Calculated properties

crystal & space group & theory & result \\
\hline
CaMg30VO32 & P4/mmm & r2SCAN+U & field gradient Vzz (Ca) 0.098 ×10²¹ V/m²; field gradient's asymmetry (Ca) 0.00; quadrupole coupling size (Ca) 0.096 MHz; highest NQR line (Ca) 0.021 MHz; field gradient Vzz (V) 0.60 ×10²¹ V/m²; field gradient's asymmetry (V) 0.00 \\
monoclinic Sr$_3$Rh$_2$Sb$_4$ & C2/m, No. 12 & r2SCAN+rVV10 & field gradient Vzz (Rh) 2.35 ×10²¹ V/m²; field gradient's asymmetry (Rh) 0.17 \\